Simulation summary

[HSEsol] hexagonal Ti4GaC2O (P-6m2, no. 187): unit cell volume (8 atoms) = 90.77 Å³, volume per atom = 11.35 Å³
[DFT (r2SCAN)] monoclinic CuCo4Ni3 (C2/m, no. 12): unit cell volume = 172.0 Å³, number of atoms in the cell = 16
[MACE-MPA-0 (machine-learned potential)] rhombohedral HfNbCN (R3m, no. 160): unit cell volume (hexagonal axes) = 138.3 Å³, number of atoms in the cell = 12
[DFT-PBEsol] tetragonal Ta3HfC4 (P4/mmm, no. 123): unit cell volume (8 atoms) = 89.85 Å³, volume per atom = 11.23 Å³
[MACE-MPA-0 (machine-learned potential)] VAu4 (C2/m): unit cell volume (Z = 2) = 172.5 Å³
[EAM (force field)] tetragonal Ti2MoCu (P4/mmm, no. 123) (remark: doubtful: it relaxed to a cell whose proportions differ from the given one's by over 8%): unit cell volume (4 atoms) = 63.05 Å³
[DFT (r2SCAN)] tetragonal Sr2Rh4Ge3Sb (P-4m2, no. 115): cell volume V (Z = 1) = 195.1 Å³, volume per atom = 19.51 Å³
[DFT (r2SCAN)] tetragonal ScTi4Ir5 (P4/mmm, no. 123): volume of the unit cell = 152.4 Å³, number of atoms in the cell = 10